Calculations on TeAsBr (space group P3m1, no. 156) with r²SCAN+D3(BJ) yield a volume of the conventional unit cell of 86.09 Å³ and a number of atoms in the cell of 3.

With DFT-LDA, we obtain for YbO (space group Fm-3m) a volume of the conventional unit cell of 101.5 Å³, a number of atoms in the cell of 8 and a volume per atom of 12.68 Å³.

Calculations on Ba6Mo5O20(BO3) (space group P-1) with r²SCANh yield a volume of the conventional unit cell (Z = 2) of 1184 Å³.

With DFT (PBEsol), we obtain for Nb5As6 (space group P63/mcm) a volume of the conventional unit cell (Z = 2) of 400.5 Å³ and a volume per atom of 18.21 Å³.